formula & space group & functional & result \\
\hline
RbSrPuCl$_{6}$ & P$\bar{3}$1c & r²SCAN+rVV10 & energy above the convex hull 77 meV/atom; atomization energy per atom 4.15 eV/atom; D$_{calc}$ 3.37 g/cm³; formation energy E$_{f}$ calculated with spin–orbit coupling (SOC) -2.544 eV/atom \\
CsCu3O2 & P-3m1 & r2SCAN meta-GGA & energy above the convex hull 0.0 meV/atom; atomization energy per atom 3.83 eV/atom; D$_{calc}$ 4.68 g/cm³ \\
Na3CeNp2S6 & C2/m & r2SCAN meta-GGA & energy above the convex hull 0.0 meV/atom; atomization energy per atom 4.79 eV/atom; D$_{calc}$ 4.97 g/cm³; formation energy E$_{f}$ calculated with spin–orbit coupling (SOC) -1.953 eV/atom \\
FeSc$_{2}$VO$_{6}$ & P1 & r²SCAN+U & energy above the convex hull 49 meV/atom; D$_{calc}$ 4.43 g/cm³ \\